Calculated properties

| Compound | Space group | Method | n-type doping limit below the CBM [eV] | p-type pinning energy relative to the VBM [eV] | Lesser of the p-type doping limit above E_V and the n-type doping limit below E_C [eV] |
|---|---|---|---|---|---|
| Ca5Sn2As6 | Pbam | the study of doping limits (r2SCAN+rVV10, against HSE06's band edges) | -0.34 | -0.50 | -0.50 |